crystal, space group, functional, (ρλ)_max (worst transport axis) [×10⁻¹⁶ Ω m²]
Zr8NS2, C2/m, r2SCAN, 21.9